Simulation summary

Calculations on La$_{3}$Mo$_{2}$N$_{3}$O$_{4}$ (#119) with PET-OMAD-S (machine-learned potential) yield a cell volume (24 atoms) of 323.3 Å³ and a volume per atom of 13.47 Å³. Calculations on Zn$_{3}$SSe$_{2}$ (#36) with PBEsol yield a cell volume of 511.3 Å³, a number of formula units Z of 4 and a volume per atom of 21.31 Å³. Calculations on BaSrSb (#139) with r²SCAN yield a cell volume of 492.8 Å³ and a number of formula units Z of 4. With r²SCAN, we obtain for LiTaO$_{3}$ (#198) a cell volume of 213.4 Å³ and a number of atoms in the cell of 20. Calculations on NbAlB (#63) with r²SCAN yield a cell volume (Z = 4) of 151.6 Å³ and a volume per atom of 12.63 Å³. Calculations on PtNi$_{2}$Si (#140) with optB86b-vdW yield a cell volume of 194.0 Å³, a number of formula units Z of 4 and a volume per atom of 12.13 Å³. With r2SCAN+rVV10, we obtain for In$_{2}$HfCl$_{6}$ (#225) a cell volume (Z = 4) of 968.4 Å³ and a volume per atom of 26.90 Å³. With LDA, we obtain for Ag4SSe (P4mm) a cell volume (6 atoms) of 125.3 Å³. With SevenNet-l3i5 (machine-learned potential), we obtain for ordered Ta$_{0.75}$Nb$_{0.25}$Ir (#139) a cell volume (16 atoms) of 258.9 Å³ and a volume per atom of 16.18 Å³. With PET-MAD-S 1.6 (machine-learned potential), we obtain for TiTaSi$_{2}$ (#25) a cell volume of 60.91 Å³, a number of formula units Z of 1 and a volume per atom of 15.23 Å³. With PBEsol, we obtain for IrGa2 (Fm-3m) a cell volume of 201.8 Å³ and a number of formula units Z of 4. Calculations on C (#227) with PBEsol yield a cell volume of 44.99 Å³ and a number of atoms in the cell of 8. With AM05, we obtain for In (#63) a cell volume (4 atoms) of 103.3 Å³. With r²SCAN, we obtain for gamma-TiCu (#129) a cell volume (4 atoms) of 56.59 Å³. With PBE, we obtain for Lu (#194) a cell volume of 58.81 Å³ and a number of atoms in the cell of 2. With PBEsol, we obtain for β-Sn3N4 (P63/m) a cell volume of 232.1 Å³ and a number of formula units Z of 2.